Computed values

| compound | space group | functional | result |
|---|---|---|---|
| K2PbNpCl8 | P2/m | r2SCAN+U | site-resolved magnetic moment (Np) 2.87 μ_B |
| NaBaNpBr6 | P-31c | r2SCAN+rVV10 | site-resolved magnetic moment (Np) 3.76 μ_B |
| Mo2Fe21B6 | Fm-3m | DFT-r2SCAN | site-resolved magnetic moment (Mo) -0.82 μ_B; site-resolved magnetic moment (B) -0.20 μ_B |
| Ni3Zn | Pm-3m | DFT-r2SCAN | site-resolved magnetic moment (Ni) 0.54 μ_B |
| CsPuS2 | R-3m | r2SCAN+rVV10 | site-resolved magnetic moment (Pu) 4.75 μ_B; site-resolved magnetic moment (S) -0.06 μ_B |
| Rb3Ru2O8 | R-3m | DFT-r2SCAN | site-resolved magnetic moment (Ru) 0.59 μ_B |
| RbPb2PuBr8 | P2/m | r2SCAN+U | site-resolved magnetic moment (Pu) 4.81 μ_B |
| CsLiNpO3 | Cmcm | DFT-r2SCAN | site-resolved magnetic moment (Np) 2.62 μ_B |